Computed values

amorphous SiO (atomic ratio Si:O = 33.3:66.7), Cd$_{\mathrm{Si}}$ defect, mean over sites, Fermi level at the valence band's top, against hcp Cd and Si by r²SCAN (remark: the same calculation in HSE06 failed its lab check; a learned potential made the glass) => formation energy (charge 0) 9.46 eV, formation energy (charge -1) 11.78 eV, formation energy (charge -2) 14.97 eV
amorphous TaO (atomic ratio Ta:O = 28.6:71.4), Ti$_{\mathrm{Ta}}$ defect, mean over sites, Fermi level at the valence band's top, against ω-Ti and bcc Ta by r²SCAN (remark: the same calculation in HSE06 failed its lab check; a learned potential made the glass) => formation energy (charge 0) 1.89 eV, formation energy (charge -1) 2.23 eV, formation energy (charge -2) 5.97 eV, formation energy (charge -3) 9.93 eV
amorphous LaO (atomic ratio La:O = 40:60), Be$_{\mathrm{La}}$ defect, mean over sites, Fermi level at the valence band's top, against hcp Be and double hcp La by r²SCAN (remark: the same calculation in HSE06 failed its lab check; a learned potential made the glass) => formation energy (charge 0) 5.27 eV, formation energy (charge -1) 5.36 eV